Simulation summary

monoclinic copper scandium neptunium oxide CuSc2NpO8 (C2/m) / r2SCAN+U / energy above the convex hull: 119 meV/atom / theoretical density: 5.86 g/cm3 / energy of formation including the spin-orbit interaction: -2.749 eV atom⁻¹
monoclinic Sr3Cu3(PO4)4 (C2/c) / r2SCAN / energy above the convex hull: 6 meV/atom / cohesive energy (E_coh): 5.36 eV atom⁻¹ / theoretical density: 4.03 g/cm3
CsPbPuCl6 (C2) / r2SCAN+U / energy above the convex hull: 22 meV/atom / theoretical density: 3.72 g/cm3
2H-SnS2 (P-3m1) / r2SCAN+rVV10 / energy above the convex hull: 0.0 meV/atom / cohesive energy (E_coh): 3.73 eV atom⁻¹ / theoretical density: 4.39 g/cm3 / energy of formation including the spin-orbit interaction: -0.516 eV atom⁻¹ [experiment: cohesive energy 3.49 eV per atom (heats of formation), density 4.5 g/cm³ (288 to 298 K), formation enthalpy -148 kJ/mol (CdI2 type)]
orthorhombic CN (Pnnm) / r2SCAN / energy above the convex hull: 405 meV/atom / cohesive energy (E_coh): 5.80 eV atom⁻¹ / theoretical density: 3.51 g/cm3
orthorhombic BaTiOF4 (Pbcm) / r2SCAN / energy above the convex hull: 0.0 meV/atom / cohesive energy (E_coh): 5.78 eV atom⁻¹ / theoretical density: 4.70 g/cm3
rhombohedral ThZnPN (R-3m) / r2SCAN / energy above the convex hull: 0.0 meV/atom / cohesive energy (E_coh): 5.25 eV atom⁻¹ / theoretical density: 7.80 g/cm3 / energy of formation including the spin-orbit interaction: -1.354 eV atom⁻¹
orthorhombic BaZn2As2 / r2SCAN / energy above the convex hull: 0.0 meV/atom / cohesive energy (E_coh): 2.98 eV atom⁻¹ / theoretical density: 5.99 g/cm3
La5V2O12 (C2) / r2SCAN+U / energy above the convex hull: 26 meV/atom / theoretical density: 5.73 g/cm3
monoclinic CeSeSI2 (C2/m) / r2SCAN+rVV10 / energy above the convex hull: 50 meV/atom / cohesive energy (E_coh): 3.86 eV atom⁻¹ / theoretical density: 4.73 g/cm3 / energy of formation including the spin-orbit interaction: -1.254 eV atom⁻¹
orthorhombic AuSH (Aem2) / r2SCAN+rVV10 / energy above the convex hull: 0.0 meV/atom / cohesive energy (E_coh): 3.20 eV atom⁻¹ / theoretical density: 7.14 g/cm3 / energy of formation including the spin-orbit interaction: -0.112 eV atom⁻¹
Gd2SnAt2 (P-3m1) / r2SCAN+rVV10 / energy above the convex hull: 0.0 meV/atom / theoretical density: 7.57 g/cm3 / energy of formation including the spin-orbit interaction: -1.049 eV atom⁻¹
orthorhombic TlMgCl3 (thallium magnesium trichloride) (Pnma) / r2SCAN+rVV10 / energy above the convex hull: 0.0 meV/atom / cohesive energy (E_coh): 3.47 eV atom⁻¹ / theoretical density: 4.59 g/cm3 / energy of formation including the spin-orbit interaction: -1.814 eV atom⁻¹
cubic RbSi (rubidium monosilicide) (P-43n) / r2SCAN / energy above the convex hull: 0.0 meV/atom / cohesive energy (E_coh): 2.84 eV atom⁻¹ / theoretical density: 2.69 g/cm3
La2CoGeO6 (P21/c) / r2SCAN+U / energy above the convex hull: 0.0 meV/atom / theoretical density: 7.00 g/cm3
Na3H5Se4O16 (P-1) / r2SCAN / energy above the convex hull: 1 meV/atom / cohesive energy (E_coh): 3.57 eV atom⁻¹ / theoretical density: 3.07 g/cm3